DFT results

Compound	Space group	Functional	Result
HfW3	P4/mmm	HSE06	conventional cell volume (4 atoms) 67.11 Å³
In5GaN3Sb3	Pmm2	SevenNet-l3i5 (machine-learned potential)	conventional cell volume (12 atoms) 284.9 Å³; volume per atom 23.75 Å³
Eu(OH)2·H2O	Pmc21	PBE	conventional cell volume 154.4 Å³; number of atoms in the cell 16; volume per atom 9.650 Å³
trigonal Au$_3$AgIn	P3m1, no. 156	LDA	conventional cell volume 96.42 Å³; number of atoms in the cell 5
ZnSiN2	R-3m	PBE+D3	conventional cell volume (hexagonal axes) 103.4 Å³; number of atoms in the cell 12
monoclinic NbNi$_5$	C2/m, no. 12	MACE-MPA-0 (machine-learned potential)	conventional cell volume (12 atoms) 144.0 Å³; volume per atom 12.00 Å³
face-centered cubic Ru	-	LDA	conventional cell volume 52.87 Å³; number of atoms in the cell 4
cubic Ti$_3$GaC	Pm$\bar{3}$m, no. 221	PET-OMat-S (machine-learned potential)	conventional cell volume 72.13 Å³; number of atoms in the cell 5
tetragonal CaRhNiSi$_2$	I$\bar{4}$m2, no. 119	AM05	conventional cell volume 155.5 Å³; number of formula units Z 2
cubic Cu$_4$ZnSn	F$\bar{4}$3m, no. 216	PET-MAD-S 1.6 (machine-learned potential)	conventional cell volume 329.0 Å³; number of formula units Z 4
orthorhombic PtZn	Pmmn, no. 59	r²SCAN	conventional cell volume (4 atoms) 58.10 Å³; volume per atom 14.53 Å³
monoclinic In$_3$Li$_5$O$_4$	C2/m, no. 12	WC	conventional cell volume 358.1 Å³; number of formula units Z 2; volume per atom 14.92 Å³
orthorhombic YReOs$_2$Si$_2$	Cmmm, no. 65	optB88-vdW	conventional cell volume 200.2 Å³; number of formula units Z 2
tetragonal La$_6$MgIn	P4/mmm, no. 123	r²SCAN	conventional cell volume 282.6 Å³; number of atoms in the cell 8
CuGaS2	P63/mmc	MS2	conventional cell volume 154.5 Å³; number of formula units Z 2
InGa3B4Se8	P3m1	rev-vdW-DF2	conventional cell volume 329.4 Å³; number of formula units Z 1